According to DFT-r2SCAN, NbNi₆Zn [#123] has an elastic constant C11 of 296 GPa, an elastic constant C12 of 164 GPa, an elastic constant C13 of 178 GPa, an elastic constant C33 of 276 GPa, an elastic constant C44 of 137 GPa and an elastic constant C66 of 122 GPa. At the DFT-r2SCAN level, HfVCo [#38] shows an elastic constant C11 of 277 GPa, an elastic constant C12 of 112 GPa, an elastic constant C13 of 135 GPa, an elastic constant C22 of 224 GPa, an elastic constant C23 of 119 GPa and an elastic constant C33 of 223 GPa. At the r2SCAN+rVV10 level, LaPtSb [#186] shows an elastic constant C11 of 178 GPa, an elastic constant C12 of 117 GPa, an elastic constant C13 of 60.7 GPa, an elastic constant C33 of 104 GPa and an elastic constant C44 of 42.7 GPa. At the DFT-r2SCAN level, Sr3Ag2Al7 [R-3m] shows an elastic constant C11 of 112 GPa, an elastic constant C12 of 31.9 GPa, an elastic constant C13 of 35.8 GPa, an elastic constant C33 of 125 GPa, an elastic constant C44 of 43.3 GPa and an elastic constant C14 of -3.5 GPa. At the r2SCAN+rVV10 level, delta-cadmium iodate shows an elastic constant C44 of 23.9 GPa, an elastic constant C55 of 27.9 GPa and an elastic constant C66 of 28.8 GPa. At the r2SCAN+rVV10 level, C₁₆H₁₀BrNO₂ [#2] shows an elastic constant C24 of 0.4 GPa, an elastic constant C25 of 0.1 GPa, an elastic constant C26 of 1.2 GPa, an elastic constant C34 of -0.2 GPa, an elastic constant C35 of 2.9 GPa and an elastic constant C36 of -2.3 GPa. At the r2SCAN+U level, V₅O₁₂ [#5] shows an elastic constant C44 of 24.6 GPa, an elastic constant C55 of 24.6 GPa, an elastic constant C66 of 39.0 GPa, an elastic constant C15 of -4.7 GPa, an elastic constant C25 of 2.4 GPa and an elastic constant C35 of -2.4 GPa. According to DFT-r2SCAN, Pb2(SeO4)F2 [C2/c] has an elastic constant C11 of 87.9 GPa, an elastic constant C12 of 59.3 GPa, an elastic constant C13 of 51.3 GPa, an elastic constant C22 of 84.0 GPa, an elastic constant C23 of 45.9 GPa and an elastic constant C33 of 97.1 GPa. According to DFT-r2SCAN, gamma-Ba₄Ta₂O₉ [#176] has an elastic constant C11 of 142 GPa, an elastic constant C12 of 69.5 GPa, an elastic constant C13 of 57.5 GPa, an elastic constant C33 of 104 GPa and an elastic constant C44 of 35.5 GPa. According to DFT-r2SCAN, zinc carbonate (ZnCO₃) [#62] has an elastic constant C11 of 159 GPa, an elastic constant C12 of 88.5 GPa, an elastic constant C13 of 101 GPa, an elastic constant C22 of 212 GPa, an elastic constant C23 of 112 GPa and an elastic constant C33 of 199 GPa. According to DFT-r2SCAN, TiIrIn [#12] (remark: elastically unstable) has an elastic constant C46 of 1.6 GPa. At the DFT-r2SCAN level, LaNiGa [#14] shows an elastic constant C44 of 33.8 GPa, an elastic constant C55 of 18.2 GPa, an elastic constant C66 of 29.3 GPa, an elastic constant C15 of -8.0 GPa, an elastic constant C25 of 3.5 GPa and an elastic constant C35 of 12.9 GPa. At the r2SCAN+rVV10 level, Mg₃Te₂Se [#9] shows an elastic constant C11 of 66.1 GPa, an elastic constant C12 of 32.7 GPa, an elastic constant C13 of 28.2 GPa, an elastic constant C22 of 65.9 GPa, an elastic constant C23 of 28.5 GPa and an elastic constant C33 of 69.8 GPa. According to r2SCAN+U+rVV10 and PBEsol+U, V₃WSe₈ [#8] has an elastic constant C44 of 46.7 GPa, an elastic constant C55 of 13.6 GPa, an elastic constant C66 of 13.9 GPa, an elastic constant C15 of 0.7 GPa, an elastic constant C25 of -6.6 GPa and an elastic constant C35 of -11.9 GPa. According to DFT-r2SCAN, RuIr₂ [#164] has an elastic constant C11 of 726 GPa, an elastic constant C12 of 208 GPa, an elastic constant C13 of 170 GPa, an elastic constant C33 of 742 GPa, an elastic constant C44 of 214 GPa and an elastic constant C14 of -43.7 GPa. At the DFT-r2SCAN level, GaTi8N4 [I4/m] shows an elastic constant C16 of 42.6 GPa.